Calculated properties

Compound	Symmetry	Method	Result
CuAsBr₄	#12	vdW-DF-cx	volume of the unit cell 312.1 Å³; number of atoms in the cell 12
HfSnSe₄	#115	PW91	volume of the unit cell (Z = 1) 153.9 Å³
InAl₄P₅	#8	GFN1-xTB (tight binding)	volume of the unit cell 450.5 Å³; number of formula units Z 2
TiVNiSi3	Amm2	GGA-PBEsol	volume of the unit cell 151.9 Å³; number of atoms in the cell 12
Hf₂TiSnZn₂N₂	#38	r²SCAN	volume of the unit cell 239.3 Å³; number of atoms in the cell 16; volume per atom 14.96 Å³
KZn2Sb2	I4/mmm	r2SCAN+rVV10	volume of the unit cell 270.1 Å³; number of formula units Z 2
CoAsS	Pmn21	r²SCAN	volume of the unit cell (6 atoms) 88.00 Å³; volume per atom 14.67 Å³
Ca2Ni3Sn	R-3m	GGA-PBEsol	volume of the unit cell (hexagonal axes, 18 atoms) 309.2 Å³
Mg₃Sb₂	#164	r²SCAN	volume of the unit cell (Z = 1) 130.9 Å³
RbK2SnSb3	Cm	r2SCAN+rVV10	volume of the unit cell 536.8 Å³; number of atoms in the cell 14; volume per atom 38.34 Å³
Zr3Sc3Rh4In6	Amm2	GAM	volume of the unit cell (Z = 2) 657.2 Å³
ZnGa3N4	P-43m	BEEF-vdW	volume of the unit cell (Z = 1) 96.44 Å³; volume per atom 12.06 Å³
LuZrO3Cl	P4/nmm	optB86b-vdW	volume of the unit cell (Z = 2) 167.6 Å³
Pb₂SnTiO₆	#25	GGA-PBE	volume of the unit cell (Z = 1) 148.8 Å³
MoCo6Ti5	Cmmm	PET-OMat-S (machine-learned potential)	volume of the unit cell 319.6 Å³; number of formula units Z 2; volume per atom 13.32 Å³
FePdNi	#187	MACE-MPA-0 (machine-learned potential)	volume of the unit cell (Z = 1) 39.39 Å³; volume per atom 13.13 Å³
MgVO₃	#161	r²SCAN	volume of the unit cell (hexagonal axes, 30 atoms) 294.9 Å³
Pb₂TiZrO₆	#107	GGA-PBE	volume of the unit cell 284.2 Å³; number of formula units Z 2
CdTe	-	bond-order (force field)	volume of the unit cell (8 atoms) 272.7 Å³; volume per atom 34.09 Å³
TaNbW2	Pm	GGA-PBEsol	volume of the unit cell 65.87 Å³; number of formula units Z 1
TmRhTe	#216	GGA-PBE	volume of the unit cell 271.3 Å³; number of formula units Z 4
ZrPtSn	F-43m	r2SCAN+rVV10	volume of the unit cell (12 atoms) 256.9 Å³; volume per atom 21.41 Å³
chlorargyrite (AgCl)	-	GGA-PBE	volume of the unit cell 176.6 Å³; number of atoms in the cell 8
Zr₃C₂	#160	PET-OMAD-S (machine-learned potential)	volume of the unit cell (hexagonal axes, 15 atoms) 231.6 Å³